First-principles data

Compound  Space group  Theory  Remark  Result
ScMgRu₂  #225  r2SCAN  -  total magnetic moment 0.00 μB/formula unit
SrCoCu₂O₄  #123  r2SCAN  doubtful: the cell isn't fully relaxed; another spin order may be lower  magnetic moment 2.47 μB per formula unit
Lu₃NiOs₅  #166  PBE  -  total magnetic moment 0.00 μB/formula unit
LaZr4Ru3Sn  P4/nmm  PBEsol  the magnetic order is undecided  magnetic moment 0.44 μB/formula unit
CaPd₂Ge₂  #139  r2SCAN  -  magnetic moment per formula unit 0.00 μB
wurtz-stannite Li₂CdSnS₄  -  r²SCAN+rVV10  -  net magnetic moment 0.00 μB per formula unit
YAg₃PdO₄  #64  r2SCAN  -  net moment 0.00 μB per formula unit
Nb₂AlB₆  #191  r²SCAN+rVV10  -  magnetic moment 0.00 μB/formula unit
LaYON  R3m  r²SCAN+rVV10  -  net moment per formula unit 0.00 μB
BN (boron nitride)  #38  r2SCAN  -  magnetic moment 0.00 μB/formula unit
RbNa₈Ga₃P₆  #62  r2SCAN  -  total spin moment 0.00 μB/formula unit
MgCu₂ZnO₄  #25  rev-vdW-DF2  another spin order may be lower  net moment 0.53 μB per formula unit